Compound; Space group; Theory; Result
tetragonal Cu₇In₈PbS₁₆; I4̄; r2SCANh; unit-cell volume (Z = 2) 1429 Å³
orthorhombic AuY; Cmcm; DFT-r2SCAN; "unit-cell volume 190.2 Å³; number of atoms in the cell 8"
triclinic Al₁₀InN₁₂Y; P1̄; DFT-PBE; unit-cell volume (Z = 1) 227.4 Å³
tetragonal CuPdZr₂; P4/mmm; DFT-r2SCAN; "unit-cell volume 71.63 Å³; number of atoms in the cell 4; volume per atom 17.91 Å³"
spinel zinc indate; Fd3̄m; SevenNet-l3i5 (machine-learned potential); unit-cell volume (56 atoms) 743.9 Å³
tetragonal AgCuHf₄; P4/mmm; DFT-HSE06; "unit-cell volume 119.4 Å³; number of atoms in the cell 6"
tetragonal LaMg₂Zn₂; I4/mmm; TM; "unit-cell volume 222.5 Å³; number of formula units Z 2; volume per atom 22.25 Å³"
tetragonal SrS₃ (strontium trisulfide); P4̄2₁m; r2SCAN+D3(BJ); "unit-cell volume 176.1 Å³; number of atoms in the cell 8"
trigonal Mo₃N₆Nb₂Zr; P3m1; PET-OMAD-S (machine-learned potential); unit-cell volume (12 atoms) 125.0 Å³
Hf3Tc2Ni; P4/mmm; DFT-r2SCAN; "unit-cell volume 100.7 Å³; number of formula units Z 1"
cubic AuHfZn₂; F4̄3m; SCAN; "unit-cell volume 260.0 Å³; number of atoms in the cell 16"
monoclinic AsF (arsenic monofluoride); P2₁/m; r2SCAN+rVV10; unit-cell volume (Z = 2) 71.00 Å³